HfZr3N4 in Pm-3m
functional: DFT-PBEsol
volume of the unit cell: 93.55 Å³
number of atoms in the cell: 8

HfZrCo2As2 in P-4m2
functional: DFT-HSE06
volume of the unit cell: 95.68 Å³
number of formula units Z: 1

tetragonal Sr2RuAgN in P4/mmm
functional: DFT-r2SCAN
volume of the unit cell (5 atoms): 111.5 Å³

monoclinic ordered TaMo0.5W0.5SiC3 in Cm
functional: DFT-PBEsol
volume of the unit cell (24 atoms): 293.3 Å³

monoclinic PdNi7Si8 in Pm
functional: GFN1-xTB (tight binding)
remark: doubtful: it relaxed to a cell whose proportions differ from the given one's by over 8%
volume of the unit cell (Z = 1): 227.4 Å³

rhombohedral InBN2 in R3m
functional: DFT-PBEsol
volume of the unit cell (hexagonal axes): 124.4 Å³
number of formula units Z: 3
volume per atom: 10.37 Å³

tetragonal tungsten silicide
functional: MACE-MPA-0 (machine-learned potential)
volume of the unit cell (6 atoms): 81.06 Å³
volume per atom: 13.51 Å³

tetragonal SrZrPt2 in P4/mmm
functional: DFT-PBEsol
volume of the unit cell: 84.73 Å³
number of formula units Z: 1

tetragonal Ho2Ni7CdP3 in I-4m2
functional: DFT-PBE
volume of the unit cell: 370.2 Å³
number of atoms in the cell: 26

tetragonal La6FeTe8 in I-4
functional: r²SCAN+rVV10
volume of the unit cell: 912.6 Å³
number of formula units Z: 2
volume per atom: 30.42 Å³

orthorhombic SnGeO4 in Pnc2
functional: DFT-PBEsol
volume of the unit cell: 126.8 Å³
number of formula units Z: 2
volume per atom: 10.57 Å³

orthorhombic Ca4N4Se in Pnma
functional: DFT-r2SCAN
volume of the unit cell: 622.4 Å³
number of formula units Z: 4

tetragonal CaAuZn2Ge in I4mm
functional: r²SCAN+SOC
volume of the unit cell: 192.0 Å³
number of atoms in the cell: 10

monoclinic HfTiN2 in C2/m
functional: PET-OMat-S (machine-learned potential)
volume of the unit cell: 258.1 Å³
number of formula units Z: 6

Ti2VWSi8 in C222
functional: DFT-PBE
volume of the unit cell: 328.7 Å³
number of formula units Z: 2

YVO4 in I41/amd
functional: DFT-HSE06
volume of the unit cell: 318.0 Å³
number of atoms in the cell: 24